Computed values

Within HSE, a C_O center in a-La2O3 (mean over sites) (remark: this method failed its lab check; a learned potential made the glass) is found to have a transition level above valence band (+2/+1) of 3.10 eV, a transition level below conduction band (+2/+1) of 1.67 eV, a transition level above valence band (+1/0) of 3.49 eV, a transition level below conduction band (+1/0) of 1.28 eV, a transition level above valence band (-1/-2) of 3.27 eV and a transition level below conduction band (-1/-2) of 1.50 eV. Within r²SCAN, the Ca3Zr–amorphous Al2O3 interface (remark: a learned potential made the glass) is found to have a work function of the parted electrode of 2.778 eV. Zn2V3TaC2 in P3m1, No. 156 was studied in MACE-MPA-0 (machine-learned potential), where its energy of formation equals -0.38 eV per atom. Within r²SCAN+U, RhFeCa2O6 in P-1, No. 2 is found to have a site moments (Rh) of 0.88 μB. Within r²SCAN, Pt2PdRuLa6 in R3, No. 146 is found to have a field gradient Vzz (Ru) of -4.16 ×10²¹ V/m², a field gradient's asymmetry (Ru) of 0.00, a quadrupole coupling size (Ru) of 46.2 MHz, a highest NQR line (Ru) of 13.9 MHz, a field gradient Vzz (Pd) of -6.31 ×10²¹ V/m² and a field gradient's asymmetry (Pd) of 0.00. SnAg5Y6 in Immm, No. 71 was studied in r²SCAN, where its interband ε2 (3 eV) equals 8.7 and its interband ε2 (5 eV) equals 5.2. Within r²SCAN, a W_Mo center in Ni2Ru2Mo in I4mm, No. 107 (1 in 5) is found to have a lattice constant a of 2.633 Å, a lattice constant c of 18.40 Å, a mean distance from the doped site to its 12 nearest neighbours of 2.671 Å and a change in volume per atom of 0.136 %. KHoW2O8 in C2/c was studied in r²SCAN, where its mean Bader charge (K) equals 0.88 e, its mean Bader charge (Ho) equals 2.29 e, its mean Bader charge (W) equals 3.08 e and its mean Bader charge (O) equals -1.17 e.